monoclinic CdPb$_5$Sn$_2$Te$_8$ in No. 8; r²SCAN; average nearest-neighbor distance at the 6-coordinate Te site 3.222 Å